DFT results

- Mn-Co-Ga-Pb compound Mn3Co3GaPb in #99: optB86b-vdW (remark: another spin order may be lower) net magnetisation per formula unit 12.90 Bohr magnetons
- Ca2GaIn2O8Sc in #26: HSE06 net magnetisation per formula unit 0.00 Bohr magnetons
- Fe-Ir-Ga compound Fe4Ir3Ga in #187: r²SCAN net magnetisation per formula unit 5.87 Bohr magnetons